First-principles data

When KAuH (#12) is calculated with r²SCAN, the volume is 24 Å³ per atom.